DFT results

Task: estimate the DFT (r2SCAN) result for CoCuPd2Sn4 (#156).
Answer: unit cell volume (Z = 1) 150.7 Å³

Task: estimate the DFT (PBEsol) result for BaS3Se (#11).
Answer: volume of the unit cell (10 atoms) 258.8 Å³

Task: estimate the r2SCAN+rVV10 result for NpO4Rb2 (#139).
Answer: cell volume V 255.9 Å³ and number of formula units Z 2

Task: estimate the DFT (r2SCAN) result for silver tetrachloroaluminate (#31).
Answer: unit-cell volume 310.0 Å³, number of atoms in the cell 12 and volume per atom 25.83 Å³